DFT results

Crystal, Symmetry, Functional, Quadrupole coupling size (Sr) [MHz], Highest NQR line (Sr) [MHz]
BaSr2Au2, P4/mbm, DFT-r2SCAN, 30.7, 5.11